Within r2SCAN, AgSbSe (Pnma) is found to have a conventional cell volume (Z = 4) of 353.9 Å³. BiPt$_9$Zr$_2$ (P4/mmm) was studied in r2SCAN, where its volume of the unit cell (12 atoms) equals 201.2 Å³.